DFT results

| compound | symmetry | functional | result |
|---|---|---|---|
| CuAg3S2 | #141 | r2SCAN-L | unit cell volume (Z = 8) 901.0 Å³ |
| AlBP2 | Pmma | LDA | unit cell volume 145.5 Å³; number of atoms in the cell 8 |